DFT results

## Mg$_{17}$GaAl$_{11}$ intermetallic [Cm, No. 8], (110) face, outermost layer 2 Mg, subsurface GaAl
DFT (r2SCAN) results
work function Φ: 3.77 eV

## calcium iridium silicide (CaIr$_{3}$Si$_{7}$) [R-3c, No. 167], (11-23) face, outermost layer Si, subsurface Ca
DFT (r2SCAN) results
work function Φ: 3.91 eV

## (110)-oriented B32 LiIn surface
DFT-PBEsol results
work function Φ: 4.08 eV

## TaNb$_{2}$Pd intermetallic [Cmmm, No. 65], (112) face
DFT (r2SCAN) results
work function Φ: 4.52 eV

## barium aluminum silicide (Ba$_{2}$Al$_{7}$Si) [P-4m2, No. 115], (100) face, outermost layer BaAl$_{3}$Si, subsurface BaAl$_{4}$
DFT (r2SCAN) results
work function Φ: 3.43 eV

## yttrium cobalt silicide (Y$_{2}$Co$_{3}$Si) [R-3m, No. 166], (20-25) face
DFT (r2SCAN) results
work function Φ: 3.15 eV

## PdAu$_{8}$ intermetallic, (110) surface slab, approximately 12 Å thick, {100} in cubic notation, with lithium replacing the outermost gold
hybrid DFT (HSE06) results
work function Φ: 2.82 eV

## La2NiIrO6 [P21/c], (001) surface, ending in 2 O over NiIr
DFT (r2SCAN) results
work function Φ: 5.11 eV